[the study of a defect in HSE06 (with r2SCAN's lattice and size correction)] 6H-carborundum in P63mc, point defect N_Si: donor ionisation energy E_C − E_D calculated with HSE06 = 0.98 eV, E_A − E_VBM of the defect (HSE06) = 2.24 eV, ionisation energy of the defect's deepest level with respect to the nearer band edge (HSE06) = 0.98 eV